formula, symmetry, theory, result
LuCo3B2, P6/mmm, DFT-r2SCAN, share of sunlight that a flat surface absorbs 44 %; plasmonic quality −ε1/ε2 at 633 nm 0.11; reflectance at 633 nm 57 %
CaBiI, I4/mmm, DFT-r2SCAN, share of sunlight that a flat surface absorbs 42 %; plasmonic quality −ε1/ε2 at 633 nm 0.46; reflectance at 633 nm 68 %; transmittance of daylight through a film 10 nm thick 81 %; contrast of the reflectance between polarisations at 633 nm 62 points
Sc2SnC, P6_3/mmc, r²SCAN+rVV10, share of sunlight that a flat surface absorbs 47 %; plasmonic quality −ε1/ε2 at 633 nm 0.20; reflectance at 633 nm 58 %
BaGe3, I4/mmm, DFT-r2SCAN, share of sunlight that a flat surface absorbs 38 %; plasmonic quality −ε1/ε2 at 555 nm 0.01; reflectance at 555 nm 58 %; contrast of the reflectance between polarisations at 555 nm 16 points; ratio of the second-greatest to the greatest of the three principal plasma energies 1